Tb₁₁Pd₄In₉ (Cmmm, no. 65) by r2SCAN -> E_form -0.8 eV per atom
SrGaH₅ (P2₁, no. 4) by MACE-MPA-0+D3(BJ) (machine-learned potential) -> E_form -0.3 eV per atom
Na₂BiPuO₆ (R3, no. 146) by r2SCAN+U -> E_form -2.0 eV per atom
Cs₂ThPbS₄ (P2/m, no. 10) by MS0 -> E_form -1.5 eV per atom
Ni4Al3In5 (P-43m) by HSE06 -> E_form -0.2 eV per atom
cesium manganese bromide (P6₃/mmc, no. 194) by HSE06 -> E_form -1.6 eV per atom
TiCu₂Si (F-43m, no. 216) by r2SCAN -> E_form -0.2 eV per atom
CeBrCl₃ (C2/m, no. 12) by r2SCAN+rVV10 -> E_form -2.2 eV per atom
CoAg₃Al₆ (P3m1, no. 156) by r2SCAN -> E_form -0.1 eV per atom
HfTi₃CN₃ (Pm-3m, no. 221) by BEEF-vdW -> E_form -1.5 eV per atom
BaIrCu₂ (R-3m, no. 166) by r2SCAN -> E_form -0.1 eV per atom
ZrTiC (Pmmn, no. 59) by SCAN+rVV10 (remark: doubtful: it includes the strain energy of another functional's geometry) -> E_form -0.7 eV per atom